Computed values

At the rev-vdW-DF2 level, GaAlSe3 (space group C2/m) shows a cell volume V of 494.2 Å³ and a number of formula units Z of 4. At the r2SCAN level, ZrIr (space group Cmcm, No. 63) shows a unit cell volume of 145.5 Å³, a number of atoms in the cell of 8 and a volume per atom of 18.19 Å³.